Simulation summary

[DFT (r2SCAN)] SrPd2GeSb (P4/nmm): B_0 = 88 GPa
[DFT (r2SCAN)] trigonal SrPtRuO6 (P312), for T = 300 K: median phonon MFP for thermal transport = 21 nm, v_median of heat-carrying phonons = 2.4 km s⁻¹, median lifetime of heat-carrying phonons = 9.5 ps
[DFT (r2SCAN)] orthorhombic Y6RhAg5 (Cmmm): B_0 = 77 GPa
[DFT (r2SCAN)] CsTaB2O6 (Pmn21) (remark: without LO-TO splitting): highest Γ-point phonon frequency = 1532 cm⁻¹